Computed values

crystal, symmetry, functional, remark, result
CaAlOsO6, P-31c, r2SCAN, -, Curie temperature 75 K; mean field temperature 123 K; Curie Weiss temperature 123 K; magnon bandwidth 98 meV; spin wave stiffness 151 meV Å²; exchange stiffness 0.56 pJ/m
trigonal TlCrVCl6, P-31c, r2SCAN+U+rVV10, -, Curie temperature 34 K; mean field temperature 92 K; Curie Weiss temperature 92 K; magnon bandwidth 32 meV
rhombohedral CaNi(SeO4)2, R-3, r2SCAN+U, -, Curie temperature 2.5 K; mean field temperature 4.0 K; Curie Weiss temperature 4.0 K; magnon bandwidth 1.6 meV; spin wave stiffness 2.9 meV Å²; exchange stiffness 0.02 pJ/m
rhombohedral ZnCrF6, R-3, r2SCAN+U, -, Curie temperature 5.8 K; mean field temperature 7.5 K; Curie Weiss temperature 7.5 K; magnon bandwidth 3.1 meV; spin wave stiffness 7.9 meV Å²; exchange stiffness 0.07 pJ/m
Na2UMoO6, P21/c, r2SCAN+U, -, Curie temperature 55 K; mean field temperature 72 K; Curie Weiss temperature 72 K; magnon bandwidth 32 meV; spin wave stiffness 129 meV Å²; exchange stiffness 0.82 pJ/m
orthorhombic V2Rh3Pt3, Pmmm, r2SCAN, -, Curie temperature 357 K; mean field temperature 435 K; Curie Weiss temperature 435 K; magnon bandwidth 348 meV
monoclinic Cs2CrH4F10, P21/c, r2SCAN+U, -, Curie temperature 0.20 K; mean field temperature 0.27 K; Curie Weiss temperature 0.27 K; magnon bandwidth 0.13 meV; spin wave stiffness 0.49 meV Å²; exchange stiffness 0.00 pJ/m
tetragonal CrRhSbO6, P42nm, r2SCAN, -, Curie temperature 227 K; mean field temperature 315 K; Curie Weiss temperature -59 K; magnon bandwidth 290 meV; spin wave stiffness 431 meV Å²; exchange stiffness 3.6 pJ/m
rhombohedral KPtF6, R-3, r2SCAN, -, Curie temperature 88 K; mean field temperature 125 K; Curie Weiss temperature 125 K; magnon bandwidth 136 meV
trigonal MnPtIrO6, P-31c, r2SCAN, -, Curie temperature 562 K; mean field temperature 661 K; Curie Weiss temperature 661 K; magnon bandwidth 133 meV
cubic V6MnIn, Pm-3, r2SCAN, -, Curie temperature 426 K; mean field temperature 598 K; magnon bandwidth 306 meV
cubic Cr3Al, Fm-3m, r2SCAN, "may be wrong, to judge by measurements", Curie temperature 2880 K; mean field temperature 4120 K; Curie Weiss temperature -3490 K; magnon bandwidth 1030 meV; spin wave stiffness 2400 meV Å²; exchange stiffness 53 pJ/m
monoclinic TlCr3S5, C2/m, r2SCAN, -, Curie temperature 91 K
tetragonal PdPt3, I4/mmm, r2SCAN, -, Curie temperature 215 K; mean field temperature 275 K; Curie Weiss temperature 275 K; magnon bandwidth 639 meV
triclinic TlPbMnCl6, P1, r2SCAN+U+rVV10, -, Curie temperature 7.5 K; mean field temperature 13 K; Curie Weiss temperature 13 K; magnon bandwidth 3.9 meV; spin wave stiffness 6.4 meV Å²; exchange stiffness 0.04 pJ/m